DFT results

r2SCAN+rVV10 predicts that Li4Co3Ti3Sb2O16 [Cm] has a quadrupole coupling eQV_zz of ¹²¹Sb of 2.10 mm/s.